1. AgCu8 (space group R-3): GFN1-xTB (tight binding) energy relative to the P-31m structure 2.17 meV/atom